Simulation summary

| Crystal | Symmetry | Theory | Shear modulus G [GPa] | Elastic modulus [GPa] | Lateral contraction ratio ν | Density [g/cm3] | Bulk modulus under hydrostatic loading [GPa] | A_U |
|---|---|---|---|---|---|---|---|---|
| Ba3Pd4In4 | Immm | DFT (r2SCAN) | 18.6 | 50.4 | 0.36 | 7.62 | 57.5 | 3.0 |
| intermetallic YPd₄Ga₂Al | R3̄m | DFT (r2SCAN) | 45.5 | 121 | 0.33 | 8.48 | 115 | 0.47 |